Calculated properties

| compound | space group | theory | result |
|---|---|---|---|
| RhPS | P213 | PET-OMAD-S (machine-learned potential) | energy of formation -0.84 eV/atom |
| NbV₂As | Cmcm, orthorhombic | PET-MAD-S 1.6 (machine-learned potential) | volume 15.0 Å³/atom |
| Fe₂Co₆H | Fm3̄m, cubic | r²SCAN | volume 10.1 Å³/atom |
| double perovskite Tb₂NiMnO₆ | - | r2SCAN+U | bulk over shear modulus 2.12; longitudinal sound speed 6.30 km/s; transverse sound speed 3.39 km/s; mean sound speed 3.78 km/s; Debye temperature 508 K; minimum lattice thermal conductivity 1.5 W/(m K) |